crystal & symmetry & theory & result \\
\hline
CuSc₃Se & C2/m & DFT-r2SCAN & V_zz(Cu) -4.91 ×10²¹ V/m²; asymmetry parameter of the electric field gradient at Cu 0.12; magnitude of the Cu quadrupole coupling constant 26.1 MHz; highest-frequency Cu NQR line 13.1 MHz; V_zz(Se) 5.76 ×10²¹ V/m²; asymmetry parameter of the electric field gradient at Se 0.12 \\
Hf2GaN & R3m & DFT-r2SCAN & V_zz(Ga) -15.1 ×10²¹ V/m²; asymmetry parameter of the electric field gradient at Ga 0.00; magnitude of the Ga quadrupole coupling constant 62.3 MHz; highest-frequency Ga NQR line 31.1 MHz; V_zz(N) -0.24 ×10²¹ V/m²; asymmetry parameter of the electric field gradient at N 0.00 \\
Ag₆Ga₃Sr₂ & R3̄c & DFT-r2SCAN & V_zz(Ga) -3.34 ×10²¹ V/m²; asymmetry parameter of the electric field gradient at Ga 0.62; magnitude of the Ga quadrupole coupling constant 13.8 MHz; highest-frequency Ga NQR line 7.32 MHz \\
La4Ag2GaAl & R-3m & DFT-r2SCAN & V_zz(Ag) 0.38 ×10²¹ V/m²; asymmetry parameter of the electric field gradient at Ag 0.00; V_zz(Ga) 0.45 ×10²¹ V/m²; asymmetry parameter of the electric field gradient at Ga 0.00; magnitude of the Ga quadrupole coupling constant 1.84 MHz; highest-frequency Ga NQR line 0.922 MHz \\
NbRhTa₄ & Cmmm & DFT-r2SCAN & V_zz(Nb) -9.65 ×10²¹ V/m²; asymmetry parameter of the electric field gradient at Nb 0.04; magnitude of the Nb quadrupole coupling constant 74.7 MHz; highest-frequency Nb NQR line 12.4 MHz; V_zz(Rh) 6.13 ×10²¹ V/m²; asymmetry parameter of the electric field gradient at Rh 0.58 \\
olivine-type NiO₄P & - & r2SCAN+U & V_zz(Ni) 1.76 ×10²¹ V/m²; asymmetry parameter of the electric field gradient at Ni 0.47; magnitude of the Ni quadrupole coupling constant 6.89 MHz; highest-frequency Ni NQR line 3.57 MHz; V_zz(P) 1.75 ×10²¹ V/m²; asymmetry parameter of the electric field gradient at P 0.54 \\
AlCaNY₂ & P4/mmm & DFT-r2SCAN & V_zz(Al) 0.51 ×10²¹ V/m²; asymmetry parameter of the electric field gradient at Al 0.00; magnitude of the Al quadrupole coupling constant 1.81 MHz; highest-frequency Al NQR line 0.542 MHz; V_zz(N) 0.28 ×10²¹ V/m²; asymmetry parameter of the electric field gradient at N 0.00 \\
Sr3Ir4Al4 & I-43m & DFT-r2SCAN & V_zz(Sr) -11.2 ×10²¹ V/m²; asymmetry parameter of the electric field gradient at Sr 0.00; magnitude of the Sr quadrupole coupling constant 82.9 MHz; highest-frequency Sr NQR line 13.8 MHz; V_zz(Al) -3.95 ×10²¹ V/m²; asymmetry parameter of the electric field gradient at Al 0.00 \\
Ga₂HfRu₃ & P3̄m1 & DFT-r2SCAN & V_zz(Hf) 4.49 ×10²¹ V/m²; asymmetry parameter of the electric field gradient at Hf 0.00; magnitude of the Hf quadrupole coupling constant 366 MHz; highest-frequency Hf NQR line 78.3 MHz; V_zz(Ga) -0.09 ×10²¹ V/m²; asymmetry parameter of the electric field gradient at Ga 0.00 \\
cubic double perovskite Ba₂BiO₆Ta & - & DFT-r2SCAN & V_zz(Ba) 0.00 ×10²¹ V/m²; V_zz(Bi) 0.00 ×10²¹ V/m²; V_zz(Ta) 0.00 ×10²¹ V/m²; V_zz(O) 1.62 ×10²¹ V/m²; asymmetry parameter of the electric field gradient at O 0.00; magnitude of the O quadrupole coupling constant 1.00 MHz \\
Sc2Pt2Au & P4/mbm & DFT-r2SCAN & V_zz(Sc) 3.37 ×10²¹ V/m²; asymmetry parameter of the electric field gradient at Sc 0.08; magnitude of the Sc quadrupole coupling constant 17.9 MHz; highest-frequency Sc NQR line 3.84 MHz \\
VPt2Au & P4/mmm & DFT-r2SCAN & V_zz(V) 2.96 ×10²¹ V/m²; magnitude of the V quadrupole coupling constant 3.72 MHz; highest-frequency V NQR line 0.784 MHz \\
AgMg₆Zn₅ & Cmmm & DFT-r2SCAN & V_zz(Ag) -0.50 ×10²¹ V/m²; asymmetry parameter of the electric field gradient at Ag 0.88 \\
Sc3Hf2Co2 & C2/m & DFT-r2SCAN & V_zz(Hf) 6.44 ×10²¹ V/m²; asymmetry parameter of the electric field gradient at Hf 0.79; magnitude of the Hf quadrupole coupling constant 525 MHz; highest-frequency Hf NQR line 105 MHz; V_zz(Co) -6.72 ×10²¹ V/m²; asymmetry parameter of the electric field gradient at Co 0.62 \\
AgIrLa₂ & P2₁/m & DFT-r2SCAN & V_zz(Ag) 6.81 ×10²¹ V/m²; asymmetry parameter of the electric field gradient at Ag 0.37 \\
Ba4CaB3N6 & Im-3m & DFT-r2SCAN & V_zz(Ba) -5.61 ×10²¹ V/m²; asymmetry parameter of the electric field gradient at Ba 0.00; magnitude of the Ba quadrupole coupling constant 32.0 MHz; highest-frequency Ba NQR line 16.0 MHz; V_zz(Ca) 0.00 ×10²¹ V/m²; V_zz(B) -3.26 ×10²¹ V/m² \\
Ba₂Ga₃Pt₄Sc & P4̄m2 & DFT-r2SCAN & V_zz(Ba) -3.20 ×10²¹ V/m²; asymmetry parameter of the electric field gradient at Ba 0.11; magnitude of the Ba quadrupole coupling constant 18.2 MHz; highest-frequency Ba NQR line 9.14 MHz; V_zz(Sc) 2.50 ×10²¹ V/m²; asymmetry parameter of the electric field gradient at Sc 0.00 \\
CoGaY & C2/m & DFT-r2SCAN & V_zz(Ga) 7.76 ×10²¹ V/m²; asymmetry parameter of the electric field gradient at Ga 0.77; magnitude of the Ga quadrupole coupling constant 32.1 MHz; highest-frequency Ga NQR line 17.5 MHz \\
Fe₆GaTi & Cmmm & DFT-r2SCAN & V_zz(Ti) 3.10 ×10²¹ V/m²; asymmetry parameter of the electric field gradient at Ti 0.26; magnitude of the Ti quadrupole coupling constant 18.5 MHz; highest-frequency Ti NQR line 3.94 MHz; V_zz(Ga) 1.27 ×10²¹ V/m²; asymmetry parameter of the electric field gradient at Ga 0.29 \\
LiLuPbSe₃ & C2/m & DFT-r2SCAN & V_zz(Lu) -1.27 ×10²¹ V/m²; asymmetry parameter of the electric field gradient at Lu 0.44; magnitude of the Lu quadrupole coupling constant 107 MHz; highest-frequency Lu NQR line 22.5 MHz \\
LaSb₂ & Cmce & r2SCAN+rVV10 & V_zz(La) 4.36 ×10²¹ V/m²; asymmetry parameter of the electric field gradient at La 0.56; magnitude of the La quadrupole coupling constant 21.7 MHz; highest-frequency La NQR line 4.50 MHz \\
Al₂MnTe₄ & I4̄2m & r2SCAN+rVV10 & V_zz(Mn) -1.22 ×10²¹ V/m²; asymmetry parameter of the electric field gradient at Mn 0.01; magnitude of the Mn quadrupole coupling constant 9.71 MHz; highest-frequency Mn NQR line 2.91 MHz; V_zz(Al) 0.043 ×10²¹ V/m²; asymmetry parameter of the electric field gradient at Al 0.11 \\
Bi₁₂InRh₄ & Im3̄ & r2SCAN+rVV10 & V_zz(Rh) -0.34 ×10²¹ V/m²; asymmetry parameter of the electric field gradient at Rh 0.00; V_zz(In) 0.00 ×10²¹ V/m²; V_zz(Bi) -35.9 ×10²¹ V/m²; asymmetry parameter of the electric field gradient at Bi 0.61; magnitude of the Bi quadrupole coupling constant 366 MHz \\
C6H8FeN8O2S2 & C2/c & r2SCAN+rVV10 & V_zz(S) 21.2 ×10²¹ V/m²; asymmetry parameter of the electric field gradient at S 0.11; magnitude of the S quadrupole coupling constant 35.6 MHz; highest-frequency S NQR line 17.8 MHz \\
Ti6Fe5Cu & Immm & DFT-r2SCAN & V_zz(Cu) 0.12 ×10²¹ V/m²; asymmetry parameter of the electric field gradient at Cu 0.32; magnitude of the Cu quadrupole coupling constant 0.642 MHz; highest-frequency Cu NQR line 0.326 MHz \\
AlMn₂O₇Sr₂Y & Ima2 & r2SCAN+U & V_zz(Mn) 9.69 ×10²¹ V/m²; asymmetry parameter of the electric field gradient at Mn 0.22; magnitude of the Mn quadrupole coupling constant 77.3 MHz; highest-frequency Mn NQR line 23.0 MHz; V_zz(Al) -2.67 ×10²¹ V/m²; asymmetry parameter of the electric field gradient at Al 0.03 \\
CaO₁₀P₂Ti₂ & Fdd2 & DFT-r2SCAN & V_zz(Ca) 3.80 ×10²¹ V/m²; asymmetry parameter of the electric field gradient at Ca 0.25; magnitude of the Ca quadrupole coupling constant 3.75 MHz; highest-frequency Ca NQR line 0.798 MHz; V_zz(Ti) -14.2 ×10²¹ V/m²; asymmetry parameter of the electric field gradient at Ti 0.21 \\
Ca₃Ga₂Zn₃ & Cmcm & DFT-r2SCAN & V_zz(Ga) 4.58 ×10²¹ V/m²; asymmetry parameter of the electric field gradient at Ga 0.62; magnitude of the Ga quadrupole coupling constant 18.9 MHz; highest-frequency Ga NQR line 10.1 MHz \\
B₄CaW & P6/mmm & DFT-r2SCAN & V_zz(B) 0.34 ×10²¹ V/m²; asymmetry parameter of the electric field gradient at B 0.00; magnitude of the B quadrupole coupling constant 0.332 MHz; highest-frequency B NQR line 0.166 MHz \\
Al₂CaGe₂Sr₂ & Immm & DFT-r2SCAN & V_zz(Sr) 0.63 ×10²¹ V/m²; asymmetry parameter of the electric field gradient at Sr 0.28; magnitude of the Sr quadrupole coupling constant 4.66 MHz; highest-frequency Sr NQR line 0.772 MHz; V_zz(Ca) -1.72 ×10²¹ V/m²; asymmetry parameter of the electric field gradient at Ca 0.43 \\
La(CN2)F & Cmcm & DFT-r2SCAN & V_zz(La) 12.1 ×10²¹ V/m²; asymmetry parameter of the electric field gradient at La 0.39; magnitude of the La quadrupole coupling constant 60.5 MHz; highest-frequency La NQR line 12.8 MHz; V_zz(C) -4.18 ×10²¹ V/m²; asymmetry parameter of the electric field gradient at C 0.02 \\
BBaLaS₄ & P2₁/m & DFT-r2SCAN & V_zz(Ba) 6.83 ×10²¹ V/m²; asymmetry parameter of the electric field gradient at Ba 0.16; magnitude of the Ba quadrupole coupling constant 39.0 MHz; highest-frequency Ba NQR line 19.6 MHz; V_zz(La) -9.70 ×10²¹ V/m²; asymmetry parameter of the electric field gradient at La 0.58 \\